We ran r2SCAN meta-GGA on PrMg2Au4 (space group I4/mmm, tetragonal) (remark: 4f moments left out) and found that its magnetic moment per formula unit is 0.00 μB.